Calculated properties

[r²SCAN] Zr4N5 [C2/m], single oxygen impurity atom: solution energy of O on the N site = -3.55 eV, solution energy of O on the N site at saturation = 0.66 eV, relaxation volume of O on the N site = -0.8 Å3